Computed values

According to r2SCAN+SOC, Zr substituting for Ta (site 3 of 3) in Ta3NbMo4 [P4/mmm] (1 in 12) has a substitution energy of 0.7 eV.
At the DFT-HSE06 level, gold substituting for palladium (Au_Pd) (12-fold site) in monoclinic LaPd8Cu4 [C2/m, No. 12] (1 in 16) shows a substitution energy of -0.1 eV.
According to AM05, cobalt substituting for iridium (Co_Ir) in cubic CaIrP [P213, No. 198] (1 in 8) (remark: doubtful: it includes the strain energy of another functional's geometry) has a substitution energy of 0.5 eV.
According to DFT-HSE06, manganese substituting for nickel (Mn_Ni) in tetragonal ZrNi2Si2 [I4/mmm, No. 139] (1 in 10) has a substitution energy of 2.3 eV.
According to r2SCAN+D3(BJ), lead substituting for indium (Pb_In) (site 1 of 4) in rhombohedral In4Se3S [R3m, No. 160] (1 in 16) has a substitution energy of 1.5 eV.
At the DFT-HSE06 level, carbon substituting for phosphorus (C_P) (site 2 of 2) in trigonal InGa2PAs2 [P3m1, No. 156] (1 in 8) (remark: doubtful: it includes the strain energy of another functional's geometry) shows a substitution energy of 3.5 eV.
At the DFT (LDA) level, Te substituting for Sb in Cu3SbSe4 [I-42m] (1 in 4) (remark: doubtful: it includes the strain energy of another functional's geometry) shows a substitution energy of 0.9 eV.
According to r2SCAN+D3(BJ), magnesium substituting for lithium (Mg_Li) in triclinic LiO8 [P-1, No. 2] (1 in 4) (remark: doubtful: a missing or small moment may come from starting with too little spin, or none) has a substitution energy of -1.1 eV.